Computed values

FeLaP2 (P4/nmm, no. 129)
functional: r²SCAN
La-site Vzz: -9.47 ×10²¹ V/m²
ηQ(La): 0.03
magnitude of CQ(La): 47.2 MHz
max. NQR freq. (La): 10.1 MHz
Fe-site Vzz: -0.54 ×10²¹ V/m²
ηQ(Fe): 0.86

CrFe15P64 (C2)
functional: r²SCAN
compression modulus: 144 GPa

AlHfRh2 (P4/mmm, no. 123)
functional: r²SCAN
L* (CIELAB colour): 70
color coordinate a*: 8
colour coordinate b*: 3
chroma in the CIE L*a*b* colour space: 9

monoclinic As2Zn
functional: HSE06+SOC
intrinsic Seebeck coefficient at 600 K: -169 μV K⁻¹
intrinsic Seebeck coefficient at 900 K: -93 μV K⁻¹

GeLiMg (Pmmn, no. 59)
functional: r²SCAN
mean interband ε″ (800–2500 nm): 2.4

Ba6O18Sc2W3 (R-3m, no. 166), conduction electrons
functional: HSE06+SOC
Seebeck coefficient (1e+18 cm⁻³ doping, 900 K): -778 μV K⁻¹
Seebeck coefficient (1e+19 cm⁻³ doping, 900 K): -579 μV K⁻¹
Seebeck coefficient (1e+20 cm⁻³ doping, 900 K): -380 μV K⁻¹
Seebeck coefficient (1e+21 cm⁻³ doping, 900 K): -175 μV K⁻¹

Ag2InSe4Sn (Pmn21, no. 31), 119Sn Mössbauer spectrum
functional: r²SCAN+rVV10
Sn isomer shift relative to CaSnO3 or SnO2: 2.60 mm/s
quadrupole splitting ΔEQ of Sn: -0.18 mm/s
Sn-site Vzz: 2.20 ×10²¹ V/m²
ηQ(Sn): 0.04

RhSc2Y (Immm, no. 71)
functional: r²SCAN
volume-specific absorption cross-section σ_abs/V of a small sphere in H₂O (400–700 nm): 21 μm²/μm³
volume-specific absorption cross-section σ_abs/V of a small sphere in H₂O (700–1350 nm): 6.7 μm²/μm³

Fe3Ge2Zr (P63/mmc, no. 194)
functional: r²SCAN
magnetic moment: 0.00 μ_B/atom

Cd(0001) on WSi2(001) (molybdenum disilicide structure)
functional: r²SCAN+rVV10
work of separation W_sep: 1.56 J/m^2
work of adhesion (capped at twice the metal surface energy): 0.92 J/m^2
contact angle: 0 °
equilibrium interfacial distance d0: 2.53 Å

HoPm3S8Tl4 (R-3m, no. 166)
functional: HSE06
remark: 4f levels left out
calculated band gap Eg: 2.09 eV

FMnO4S (C2/c, no. 15)
functional: r²SCAN+U
hole effective mass along a direction 4° from [101]: 1.6 m0
effective hole mass parallel to b: 4.9 m0
hole effective mass along a direction 3° from [10−1]: 5.2 m0

AuCuIn2S4 (Fmm2, no. 42), hole trapped by its own lattice distortion
functional: r²SCAN
remark: no self-trapped carrier was found
polaron stabilization energy: 0.00 eV

BiTa7O19 (P-6c2)
functional: r²SCAN
maximum Pockels coefficient r_max: 0.44 pm/V
maximum electro-optic figure of merit n³r: 5.53 pm/V
largest electro-optic n³r normalised to the permittivity along the field: 0.14 pm/V

amorphous MgAl2O4, H on O's site, mean over sites
functional: HSE06
remark: this method failed its lab check; a learned potential made the glass
effective U for charge state 0: -0.88 eV

Eu2H6Os (Fm-3m, no. 225)
functional: r²SCAN
volume magnetization μ0M: 1.55 T

ZrSi2(010) (Cmcm) on PdSi(011) (Pnma)
functional: r²SCAN+rVV10
d_min (film–substrate): 2.48 Å

Cr2IrRu5 (Amm2, no. 38)
functional: r²SCAN
minimum chromium–iridium bond distance d_min: 2.63 Å
minimum chromium–ruthenium bond distance d_min: 2.63 Å

Ga2InLa8 (Immm, no. 71)
functional: r²SCAN
width of the hyperbolic frequency range: 0.00 eV
mean interband ε″ (800–2500 nm): 51

Bi2CaTe4 (R-3m, no. 166)
functional: r²SCAN+rVV10
Pugh's ratio B/G: 1.67
compressional wave velocity: 2.90 km/s
sound velocity vT (shear mode): 1.67 km/s
Debye-averaged speed of sound: 1.86 km/s
Debye temperature: 170 K
minimum lattice contribution to the thermal conductivity: 0.33 W/m·K

B4P3As (P3m1), +2.4% shear strain between [11-20] and [1-100]
functional: PBEsol
frequency of the lowest Γ-point optical mode (negative values denote imaginary frequencies): 130.5 cm⁻¹
average ε∞: 9.411
long-wavelength index of refraction (isotropic average): 3.068

Sn4Sr (Cmcm, no. 63)
functional: r²SCAN
Sr-site Vzz: 0.59 ×10²¹ V/m²
ηQ(Sr): 0.89
magnitude of CQ(Sr): 4.38 MHz
max. NQR freq. (Sr): 0.682 MHz

Hg2SnGeAsP3 (P1)
functional: r²SCAN
average nearest-neighbor distance around As (CN = 4): 2.593 Å

Cs2AgBiF6 (Fm-3m)
functional: r²SCAN shifted to the HSE06 gap+SOC
direct absorption edge (α = 10 μm⁻¹): 4.44 eV
α at 589 nm (direct transitions only): 0.00 per μm
limiting efficiency of a 0.5-micrometre-thick solar cell based on the direct absorption spectrum: 0.0 %

BaIrNiSi2 (I-4m2, no. 119), substitutional manganese on the iridium site (Mn_Ir), 1-in-5 replacement
functional: BEEF-vdW
electronic DOS in a window of about ±0.4 eV centered on the Fermi energy: 0.488 states/eV per atom

dolomite-type B2MgO6Sn, conduction electrons
functional: r²SCAN+SOC
(S²σ/τ)_max at T = 300 K: 3.8 ×10¹⁰ W/(m K² s)
(S²σ/τ)_max at T = 600 K: 11 ×10¹⁰ W/(m K² s)
(S²σ/τ)_max at T = 900 K: 19 ×10¹⁰ W/(m K² s)

CuInZr (F-43m, no. 216)
functional: r²SCAN
orbital-resolved DOS at EF for Zr 4d (eV⁻¹ per Zr atom): 0.087
orbital-resolved DOS at EF for Cu 3d (eV⁻¹ per Cu atom): 0.004
orbital-resolved DOS at EF for In 5s (eV⁻¹ per In atom): 0.00
orbital-resolved DOS at EF for In 5p (eV⁻¹ per In atom): 0.016

Co7P4 (P-6m2, no. 187)
functional: r²SCAN
electron occupation of the 3d subshell per cobalt atom: 7.9
Co 3d-band center vs. EF (occupied states): -2.28 eV
electron occupation of the 3p subshell per phosphorus atom: 3.7
P 3p-band center vs. EF (occupied states): -5.60 eV

AgCl2Fr (Cmcm, no. 63)
functional: r²SCAN+rVV10
me* along a: 0.33 m0
effective electron mass in the b direction: 0.34 m0
c-axis electron effective mass: 0.38 m0

La3Ni2Sn4 (C2/m, no. 12)
functional: r²SCAN
minimum nickel–tin bond distance d_min: 2.59 Å
minimum lanthanum–nickel bond distance d_min: 2.97 Å
minimum lanthanum–tin bond distance d_min: 3.30 Å

C6H4Cl2N2NiS (Pmma, no. 51)
functional: r²SCAN+rVV10
effective electron mass in the b direction: 1.4 m0
c-axis electron effective mass: 15 m0
me* along a: 21 m0

BrClTe2 (C2/m, no. 12)
functional: r²SCAN+rVV10
hole effective mass mh* at 11° from [001]: 1.1 m0
effective hole mass parallel to b: 1.8 m0
mh* (11° from a*): 2.5 m0